Crystal & Space group & Functional & Remark & Result \\
\hline
Ge-I & - & DFT (PBE) & - & unit-cell volume (8 atoms) 191.1 Å³ \\
monoclinic NbTa$_7$C$_2$N$_2$ & Pm & MACE-MPA-0 (machine-learned potential) & - & cell volume (12 atoms) 163.2 Å³; volume per atom 13.60 Å³ \\
hexagonal NbSiC$_2$ & P6$_3$mc & SevenNet-0 (machine-learned potential) & doubtful: it relaxed to a cell whose proportions differ from the given one's by over 8% & unit cell volume (Z = 2) 96.57 Å³ \\
orthorhombic Co$_2$Ge & Pnma & DFT (PBE) & - & unit cell volume 139.4 Å³; number of formula units Z 4 \\
Sc3AgN & P4/mbm & r2SCAN meta-GGA & - & volume of the unit cell (Z = 2) 172.4 Å³ \\
monoclinic La$_4$SeS$_3$Cl$_4$ & Pm & HSE06 hybrid DFT & - & unit cell volume 290.0 Å³; number of atoms in the cell 12 \\
ψ-In$_2$Au$_3$ & - & r2SCAN meta-GGA & - & unit cell volume 106.4 Å³; number of formula units Z 1 \\
normal spinel SnMg$_2$O$_4$ & - & PET-MAD-S 1.6 (machine-learned potential) & - & unit-cell volume (Z = 8) 630.1 Å³; volume per atom 11.25 Å³ \\
trigonal GaAgO$_2$ & P3m1 & DFT-LDA & - & cell volume V 50.55 Å³; number of formula units Z 1 \\
monoclinic Fe$_2$BaNaF$_9$ & P2$_1$/c & r²SCAN+U & - & unit-cell volume (52 atoms) 697.8 Å³; volume per atom 13.42 Å³ \\
tetragonal SnGa$_4$Ca$_5$ & P4/mmm & HSE06 hybrid DFT & - & volume of the unit cell 256.1 Å³; number of atoms in the cell 10 \\
monoclinic GaZn$_2$PN$_4$ & P2$_1$ & r2SCAN meta-GGA & - & volume of the conventional unit cell 170.6 Å³; number of formula units Z 2 \\